Compound; Symmetry; Method; Result; observed
Mn2AlCr3Se8; R-3m; r²SCAN; "isochoric heat capacity C_V at T = 50 K 87 J/(mol K); isochoric heat capacity C_V at T = 100 K 209 J/(mol K); isochoric heat capacity C_V at T = 200 K 301 J/(mol K); isochoric heat capacity C_V at T = 298 K 326 J/(mol K); isochoric heat capacity C_V at T = 600 K 343 J/(mol K); isochoric heat capacity C_V at T = 1000 K 347 J/(mol K)"; -
UMn; I213; r²SCAN, quasi-harmonic to first order, at constant pressure, with the electrons' part, if any; constant-pressure heat capacity C_p at 300 K computed with the r2SCAN functional 51.2 J/(mol K); -
Al4Ru3Zn; Pmmm; PBEsol+DMFT; electronic specific-heat coefficient γ 6.776 mJ/(mol K²); -
Ca2Ni2Ge2N; C2/m; r²SCAN; "convex hull distance ΔE_hull 78 meV atom⁻¹; crystal binding energy relative to isolated atoms 4.33 eV atom⁻¹; electronic density of states at the Fermi level N(E_F) 0.55 per eV per atom; unrenormalized Sommerfeld coefficient γ_0 9.10 mJ/(mol K²); density ρ 5.16 g/cm³"; -
AgF; Pm-3m; r²SCAN; "convex hull distance ΔE_hull 0.0 meV atom⁻¹; crystal binding energy relative to isolated atoms 3.02 eV atom⁻¹; electronic density of states at the Fermi level N(E_F) 0.018 per eV per atom; unrenormalized Sommerfeld coefficient γ_0 0.08 mJ/(mol K²); density ρ 7.99 g/cm³"; "AgF (Fm-3m): cohesive energy 136 kcal/mol (six-coordinate structure); AgF (rock salt (B1), Fm-3m): density 7.076 g/cm³"
As2CrNi7Te2; I4/mmm; r²SCAN; "convex hull distance ΔE_hull 125 meV atom⁻¹; crystal binding energy relative to isolated atoms 3.98 eV atom⁻¹; electronic density of states at the Fermi level N(E_F) 0.92 per eV per atom; unrenormalized Sommerfeld coefficient γ_0 25.9 mJ/(mol K²); density ρ 7.87 g/cm³; spin-orbit-corrected formation energy per atom -0.113 eV atom⁻¹"; -
AgSr2Zn5; Cmcm; r²SCAN; "convex hull distance ΔE_hull 36 meV atom⁻¹; crystal binding energy relative to isolated atoms 1.96 eV atom⁻¹; electronic density of states at the Fermi level N(E_F) 0.47 per eV per atom; unrenormalized Sommerfeld coefficient γ_0 8.88 mJ/(mol K²); density ρ 5.79 g/cm³"; -
CoNi2Pt2; I4mm; PBEsol+DMFT; electronic specific-heat coefficient γ 71.95 mJ/(mol K²); -